Within DFT (r2SCAN), cubic SnTe3O8 (Ia-3) is found to have a net magnetic moment per f.u. of 0.00 Bohr magnetons. trigonal FeKO2 (P3121) was studied in r2SCAN+U, where its net magnetic moment per f.u. equals 0.00 Bohr magnetons. monoclinic Zr7HfO12S4 (P21) was studied in DFT (r2SCAN), where its net magnetic moment per f.u. equals 0.00 Bohr magnetons. trigonal Nb3Ta3Bi2S12 (P321) was studied in hybrid DFT (HSE06), where its net magnetic moment per f.u. equals 0.00 Bohr magnetons. Within r2SCAN+rVV10, orthorhombic Sc2CuTe2F4 (Amm2) is found to have a net magnetic moment per f.u. of 0.00 Bohr magnetons. Within r2SCAN+rVV10, monoclinic GaSb3O6 (P21) is found to have a net magnetic moment per f.u. of 0.00 Bohr magnetons. Within N12, orthorhombic Pd6RuMn2 (Fmmm) (remark: doubtful; another spin order may be lower) is found to have a net magnetic moment per f.u. of 6.50 Bohr magnetons. Within hybrid DFT (HSE06), orthorhombic AlSbO4 (P21212) is found to have a net magnetic moment per f.u. of 0.00 Bohr magnetons.